Computed values

| Formula | Symmetry | Functional | Minimum optical phonon frequency at q = 0 (r2SCAN, imaginary given as negative) [cm-1] | max. phonon frequency at q = 0 (r2SCAN, without NAC) [cm-1] | Minimum r2SCAN phonon frequency at cell-doubling zone-boundary points (negative if imaginary) [cm-1] | Softest unstable phonon frequency calculated with the r2SCAN functional (negative, or 0 if there is none) [cm-1] | Upper limit of the r2SCAN phonon spectrum [cm-1] | r²SCAN mean phonon frequency [cm-1] |
|---|---|---|---|---|---|---|---|---|
| Li3MoO4 | P-1 | r²SCAN, harmonic | 156 | 802 | 74 | 0 | 848 | 391 |
| monoclinic Hf4AsN4Te | P2/m | r²SCAN, harmonic | 94 | 706 | 44 | 0 | 715 | 299 |
| Ag3AsSe4 | Pmn21 | r²SCAN, harmonic | 17 | 277 | 16 | 0 | 281 | 118 |